First-principles data

At the r2SCAN and HSE06 level, Nb2CuO6 (P-1, triclinic) shows a highest LO frequency of the IR-active modes of 932 1/cm.
According to r2SCAN, SrAg6F8 (R-3) has an E_f of -1.7 eV per atom.